Simulation summary

With r2SCAN, we obtain for La4NiS7 [C2/m] a C11 of 113 GPa, a C12 of 44.1 GPa, a C13 of 37.3 GPa, a C22 of 121 GPa, a C23 of 60.0 GPa and a C33 of 76.3 GPa.
With MEAM (force field), we obtain for Ti5Pd [Cmmm] (+2% uniaxial strain parallel to [100]) a lowest zone-centre optic mode frequency (negative when imaginary) of 70.30 cm⁻¹.
With r2SCAN, we obtain for Ba3MgPtO6 [R-3c] a Pugh's ratio B/G of 2.09, a vl of 5.00 km s⁻¹, a transverse sound velocity of 2.70 km s⁻¹, an average sound speed v_avg of 3.01 km s⁻¹, a Debye temperature (ΘD) of 361 K and a lower limit of lattice thermal conductivity of 0.94 W/m·K.
Calculations on GaSF [R3m] with HSE06+D3 yield a lowest zone-centre optic mode frequency (negative when imaginary) of 106.4 cm⁻¹.
Calculations on Bi6FeTi4O18 [Fmm2] with r²SCAN+U yield a magnetic moment of 0.00 μB per atom.
Calculations on ordered Fe2As0.5P0.5 [Imma] with PBEsol+SOC (remark: not the ground state) yield a mean density of states in a window of roughly ±0.4 eV centred on EF of 0.932 states/eV per atom, a maximum local spin moment of 2.542 μB and a magnitude of the largest atomic orbital magnetic moment of 0.073 μB.
With r²SCAN-L, we obtain for lead on the scandium site in thortveitite (scandium disilicate) (doped with 16.7% lead) a total spin moment per cell of 1 μB and a maximum local spin moment of 0.272 μB.
With r2SCAN, we obtain for IrSe2 [Pnma] an interband contribution to ε2 at 3 eV of 15 and an interband contribution to ε2 at 5 eV of 8.5.
With a hydrogen-like model (on r²SCAN+rVV10's band mass), we obtain for sodium on the cadmium site in Cd2ZnTe3 [Cc] (remark: a hydrogen-like estimate) a deepest defect energy level (above the VBM or below the CBM, whichever is closer) of 0.05 eV and a dopant acceptor ionization energy EA − EV of 0.05 eV.
With r²SCAN with HSE06 band edges, we obtain for an interstitial lithium atom in Sc4C3 [I-43d] a (+1/0) thermodynamic transition level above the valence band edge of 1.01 eV and a (+1/0) thermodynamic transition level below the conduction band edge of 0.00 eV.
With r²SCAN+rVV10, we obtain for AgPSe3 [P2_1/c] an Ag-site Vzz of 1.66 ×10²¹ V/m², a quadrupole asymmetry parameter for silver of 0.92, a P-site Vzz of 1.42 ×10²¹ V/m² and a quadrupole asymmetry parameter for phosphorus of 0.48.
Calculations on LuCuGe [P6_3mc] with PBEsol yield a B0 of 107 GPa.
Calculations on Sc3GeSe2 [Immm] with r2SCAN yield a real relative permittivity (n² − k²) at 633 nm of 7.3 and an optical dielectric constant (imaginary part, 633 nm) of 11.
With r2SCAN, we obtain for Mg3In2 [R-3m] (remark: metallic, and in good metals electrons carry most of the heat) a Pugh's ratio B/G of 2.33, a vl of 4.05 km s⁻¹, a transverse sound velocity of 2.11 km s⁻¹, an average sound speed v_avg of 2.36 km s⁻¹, a Debye temperature (ΘD) of 246 K and a lower limit of lattice thermal conductivity of 0.56 W/m·K.
With HSE06, on the structure from r²SCANh, we obtain for TiPoO4 [Cmc2_1] an electronic contribution to the relative permittivity at the HSE06 level of 5.53.
Calculations on Ti2V3Cr [R-3m] with r2SCAN yield an interband contribution to ε2 at 0.5 eV of 72, an interband contribution to ε2 at 0.75 eV of 49, an interband contribution to ε2 at 1 eV of 35, an interband contribution to ε2 at 1.25 eV of 35, an interband contribution to ε2 at 1.5 eV of 36 and an interband contribution to ε2 at 2 eV of 34.
With r²SCAN+rVV10, we obtain for Cs2N2F [C2/m] a Pugh's ratio B/G of 2.19, a vl of 2.93 km s⁻¹, a transverse sound velocity of 1.56 km s⁻¹, an average sound speed v_avg of 1.75 km s⁻¹, a Debye temperature (ΘD) of 178 K and a lower limit of lattice thermal conductivity of 0.39 W/m·K.
With r2SCAN, we obtain for Hf3Ni4Bi4 [I-42m] a volume per atom of 21.1 Å^3/atom.
Calculations on ZrAg9 [C2/m] with r2SCAN yield a computed energy band gap of 0.00 eV.
Calculations on SrSi2O5 [Cmce] with r2SCAN yield an average Bader volume of Sr of 15.2 Å3, an average Bader volume of Si of 2.7 Å3 and an average Bader volume of O of 12.3 Å3.
With r2SCAN, we obtain for PbHg4SeTe4 [R3m] a volume per atom of 36.3 Å^3/atom.
With r2SCAN, we obtain for Ti3WN4 [Pm-3m] a computed energy band gap of 0.00 eV.
With r2SCAN, we obtain for ordered In0.5Ga0.5S [I4/mcm] (remark: without LO-TO splitting) a highest optical phonon frequency at Γ of 397 cm⁻¹.
Calculations on Ti3VSe6 [R-3] with r2SCAN yield a Ti 3d partial density of states at the Fermi level per eV per Ti atom of 1.31, a V 3d partial density of states at the Fermi level per eV per V atom of 0.20 and a Se 4p partial density of states at the Fermi level per eV per Se atom of 0.074.
With r²SCAN+rVV10, we obtain for C12H20Ca2CuN6O22 [P-1] a heat of formation of -0.89 eV per atom.
Calculations on orthorhombic Ir2Si(100) on top of cubic BaO(100) with r²SCAN+rVV10 (remark: this method failed a lab check: work of separation) yield an ideal work of separation of 1.87 J/m2.
Calculations on Ca2CuSi [P2_1/m] with r2SCAN yield a Cu–Si nearest-neighbor distance of 2.39 angstrom and a Ca–Cu nearest-neighbor distance of 2.90 angstrom.
Calculations on HoCoC2 [Amm2] with r2SCAN yield an average vibrational frequency of the holmium atoms of 118 cm⁻¹, an average vibrational frequency of the cobalt atoms of 243 cm⁻¹ and an average vibrational frequency of the carbon atoms of 628 cm⁻¹.
With r²SCAN+rVV10, we obtain for Na2Hf2SnTe6 [C2/m] a volume per atom of 31.4 Å^3/atom.
Calculations on Mg2ZrPt5 [I4/mmm] with r2SCAN yield a density of states at the Fermi energy including spin-orbit interaction of 0.35 per eV per atom and an E_coh with spin-orbit coupling of 5.28 eV per atom.
With r²SCAN+rVV10, we obtain for RbAcSnS4 [P2_1/m] (remark: elastically unstable) a C11 of 60.8 GPa, a C12 of 13.4 GPa, a C13 of 12.8 GPa, a C22 of 54.6 GPa, a C23 of 6.7 GPa and a C33 of 35.4 GPa.
With DD-RSH-CAM, we obtain for interstitial Cu in rhombohedral BaTiO3 [R3m] (remark: further charges may be stable) a zero-phonon line (ZPL) for hole capture at q = +1 of 3.90 eV, an E_rel (h⁺ capture at q = +1) of 1.55 eV, an Eem (radiative h⁺ capture, initial charge +1) of 2.35 eV and a luminescence band width at room temperature for capture of a hole by the defect with charge +1 of 0.80 eV.